Within r2SCAN, Reuss's bound at 300 K, orthorhombic RuSbAs [Pmn2$_1$] is found to have a Reuss bulk modulus at 300 K by r2SCAN of 135 GPa.